First-principles data

* MoO₅Sc₂ in Pnnm, #58: r2SCAN magnetic moment 0.00 μB/formula unit